Calculated properties

- BaBiSe2F (P4/nmm, no. 129), v_F: r2SCAN+rVV10 with HSE06 band edges (remark: By its imaginary polar vibration the perfect crystal would distort at 0 K, and these numbers are for the undistorted form) E(+/0) - E_VBM 1.04 eV, E_CBM - E(+/0) 0.00 eV
- wurtzite-stannite copper zinc silicon sulfide, +0.75% [001] uniaxial strain: PET-MAD-S 1.6 (machine-learned potential) energy difference ΔE with respect to the unstrained lattice 0.456 meV per atom, uniaxial stress (+ tensile, − compressive) 1.067 GPa
- Sn2O(CN2) (Pccn): r²SCAN shear modulus 19.7 GPa, E 47.1 GPa, Poisson ratio 0.20, theoretical density 4.75 g/cm3, bulk modulus of elasticity 22.4 GPa, A^U 1.8
- MgZrRh (Pnma, no. 62): r²SCAN average partial charge on magnesium by Bader partitioning 1.48 e, average partial charge on zirconium by Bader partitioning 1.34 e, average partial charge on rhodium by Bader partitioning -2.82 e
- Ba5N4 (Cmce, no. 64): SevenNet-0+D3(BJ) (machine-learned potential) (remark: doubtful: it relaxed to a cell whose proportions differ from the given one's by over 8%) average volume per atom 23 A^3/atom
- CeGdH2Cl4 (P-6m2): r2SCAN+rVV10 shifted to the HSE06 gap refractive index in the long-wavelength limit 1.81, ε∞ 3.28, 589 nm refractive index 1.83, long-wavelength Δn 0.108, Δn at 589 nm 0.117, Abbe number Vd 51
- TiSnTaS6 (Cm), sheet, 1 layer: rVV10 cleaving energy 0.4 J/m²
- Ba3ZnO (I4/mcm, no. 140): r²SCAN magnetic moment per atom 0.0 μ_B/atom
- La8GeSb3Te4 (R-3m, no. 166): r2SCAN+rVV10 mean interband ε″ (800–2500 nm) 1.6
- Ca3Pt2Zn2P4 (P-3m1, no. 164): r²SCAN average volume per atom 20 A^3/atom
- ZrCuZn11 (C2/m, no. 12): r²SCAN reflectance at 450 nm 57 %, reflectance at 550 nm 53 %, reflectance at 633 nm 57 %, reflectance at 650 nm 57 %
- MoAs2O7 (P21/c, no. 14): r2SCAN+U+rVV10 shifted to the HSE06 gap refractive index for 589 nm light polarised at an angle of 33° to the a-axis 1.99, b-axis refractive index at 589 nm 2.06, refractive index at 50° from [001] at a wavelength of 589 nm 2.06
- NiAlAsSe (R3m, no. 160): PET-OMat-S (machine-learned potential) wavenumber of the lowest-lying optical phonon at the Brillouin zone centre (negative if imaginary) 59.14 cm^-1
- BiCuSnTe3 (P21/m, no. 11): r2SCAN+rVV10 magnitude of the Cu quadrupole coupling constant 32.9 MHz, highest Cu NQR frequency 16.7 MHz, principal EFG component Vzz at the Sn site -4.19 ×10²¹ V/m², EFG asymmetry parameter η at the Sn site 0.36
- C28H18N6O10Zn2 (P-1, no. 2): r2SCAN+rVV10 bulk-to-shear modulus ratio 2.26, longitudinal speed of sound 4.65 km/s, transverse sound velocity 2.46 km/s, Debye velocity 2.75 km/s, Debye temperature θD 382 K, minimal lattice thermal conductivity (k_min) 1.2 W/mK
- VAu (P4/nmm, no. 129): BEEF-vdW (remark: doubtful: the cells may be in different spin or electronic states, so their differences needn't come from the stated change) wavenumber of the lowest-lying optical phonon at the Brillouin zone centre (negative if imaginary) 85.89 cm^-1